Calculated properties

We ran r2SCAN on the (0001) Mo3InO6 surface [P-62m] and found that its vacuum work function is 2.91 eV.
When the (011) surface of CrB4 [Immm] (ending in B over Cr) is calculated with r2SCAN, the vacuum work function is 4.73 eV.
We ran r2SCAN on the (110) CdCu4Ho surface [F-43m] (top layer a half-occupied layer of Cu, then HoCu2Cd) and found that its vacuum work function is 4.21 eV.
We ran HISS+SOC on the (100) CuPd2La2 surface [Immm] (9.1 Å thick) and found that its vacuum work function is 2.95 eV.